Computed values

When CoNiPd2 (space group P-6m2, #187) is calculated with PBEsol+DMFT, the Sommerfeld parameter γ is 127.44 mJ/(mol K²).